DFT results

AM05 run on Rb2ScAlF4Cl4 (I4/mmm) (remark: doubtful: it includes the strain energy of another functional's geometry) finished: energy of mixing from RbScF2Cl2 and RbAlF2Cl2 in the P4/mmm structure = -11.75 meV/atom